Computed values

Ag3 Ga2 Zn4 (#156) by r²SCAN → 4d-projected local density of states at the Fermi level per eV per silver atom 0.043, 3d-projected local density of states at the Fermi level per eV per zinc atom 0.006, 4s-projected local density of states at the Fermi level per eV per gallium atom 0.10, 4p-projected local density of states at the Fermi level per eV per gallium atom 0.32
As4 Cr3 Mn1 (#10) by r²SCAN → 3d-projected local density of states at the Fermi level per eV per chromium atom 0.26, 3d-projected local density of states at the Fermi level per eV per manganese atom 0.18, 4s-projected local density of states at the Fermi level per eV per arsenic atom 0.024, 4p-projected local density of states at the Fermi level per eV per arsenic atom 0.20
C2 Nd1 Ni1 (#38) by r²SCAN → 5d-projected local density of states at the Fermi level per eV per neodymium atom 0.69, 3d-projected local density of states at the Fermi level per eV per nickel atom 0.37, 2p-projected local density of states at the Fermi level per eV per carbon atom 0.18
As3 La4 Se1 (#47) by r²SCAN+rVV10 → 5d-projected local density of states at the Fermi level per eV per lanthanum atom 0.40, 4f-projected local density of states at the Fermi level per eV per lanthanum atom 0.058, 4s-projected local density of states at the Fermi level per eV per arsenic atom 0.001, 4p-projected local density of states at the Fermi level per eV per arsenic atom 0.067, 4p-projected local density of states at the Fermi level per eV per selenium atom 0.038
Mg1 Rh3 Zn4 (#123) by r²SCAN → 4d-projected local density of states at the Fermi level per eV per rhodium atom 0.32, 3d-projected local density of states at the Fermi level per eV per zinc atom 0.011
K4 Mn1 Te8 Y3 (#166) by r²SCAN+rVV10 → 4d-projected local density of states at the Fermi level per eV per yttrium atom 0.059, 3d-projected local density of states at the Fermi level per eV per manganese atom 0.40, 5s-projected local density of states at the Fermi level per eV per tellurium atom 0.005, 5p-projected local density of states at the Fermi level per eV per tellurium atom 0.37
Mo1 Nb5 Sb2 (#115) by r²SCAN → 4d-projected local density of states at the Fermi level per eV per niobium atom 0.45, 4d-projected local density of states at the Fermi level per eV per molybdenum atom 0.49, 5s-projected local density of states at the Fermi level per eV per antimony atom 0.007, 5p-projected local density of states at the Fermi level per eV per antimony atom 0.052
In1 Pt1 Sr1 (#62) by r²SCAN → 4d-projected local density of states at the Fermi level per eV per strontium atom 0.36, 5d-projected local density of states at the Fermi level per eV per platinum atom 0.23, 5s-projected local density of states at the Fermi level per eV per indium atom 0.059, 5p-projected local density of states at the Fermi level per eV per indium atom 0.61
Sr2YHfO6 (P21/c) by r²SCAN → 4d-projected local density of states at the Fermi level per eV per strontium atom 0.065, 4d-projected local density of states at the Fermi level per eV per yttrium atom 0.042, 5d-projected local density of states at the Fermi level per eV per hafnium atom 0.022, 2p-projected local density of states at the Fermi level per eV per oxygen atom 1.12
Ge1 La8 S3 Se4 (#166) by r²SCAN+rVV10 → 5d-projected local density of states at the Fermi level per eV per lanthanum atom 0.67, 4f-projected local density of states at the Fermi level per eV per lanthanum atom 0.15, 4s-projected local density of states at the Fermi level per eV per germanium atom 0.002, 4p-projected local density of states at the Fermi level per eV per germanium atom 0.15, 4p-projected local density of states at the Fermi level per eV per selenium atom 0.068, 3p-projected local density of states at the Fermi level per eV per sulfur atom 0.043
K1 P1 Tc1 (#129) by r²SCAN+rVV10 → 4d-projected local density of states at the Fermi level per eV per technetium atom 1.46, 3p-projected local density of states at the Fermi level per eV per phosphorus atom 0.20
Ag2 Ba8 Sr1 (#12) by r²SCAN → 5d-projected local density of states at the Fermi level per eV per barium atom 0.96, 4d-projected local density of states at the Fermi level per eV per strontium atom 1.10, 4d-projected local density of states at the Fermi level per eV per silver atom 0.024
Hg2SeS (P3m1) by r²SCAN+rVV10 → 5d-projected local density of states at the Fermi level per eV per mercury atom 0.002, 4p-projected local density of states at the Fermi level per eV per selenium atom 0.020, 3p-projected local density of states at the Fermi level per eV per sulfur atom 0.007
Au1 Cu1 Hf1 (#123) by r²SCAN → 5d-projected local density of states at the Fermi level per eV per hafnium atom 0.64, 3d-projected local density of states at the Fermi level per eV per copper atom 0.071, 5d-projected local density of states at the Fermi level per eV per gold atom 0.057
C4 Mn1 Y2 (#2) by r²SCAN → 4d-projected local density of states at the Fermi level per eV per yttrium atom 0.23, 3d-projected local density of states at the Fermi level per eV per manganese atom 0.57, 2p-projected local density of states at the Fermi level per eV per carbon atom 0.16
Al4 Au3 Rh1 Y2 (#115) by r²SCAN → 4d-projected local density of states at the Fermi level per eV per yttrium atom 0.84, 4d-projected local density of states at the Fermi level per eV per rhodium atom 1.03, 5d-projected local density of states at the Fermi level per eV per gold atom 0.14, 3p-projected local density of states at the Fermi level per eV per aluminum atom 0.39